Calculated properties

Within DFT (r2SCAN), a (11-20)-oriented surface of AgSe in R-3m, no. 166 is found to have a surface energy σ of 0.15 J/m².